Computed values

With r2SCAN, we obtain for SrZnGe2O6 (R-3) a unit cell volume (hexagonal axes, Z = 3) of 397.2 Å³ and a volume per atom of 13.24 Å³.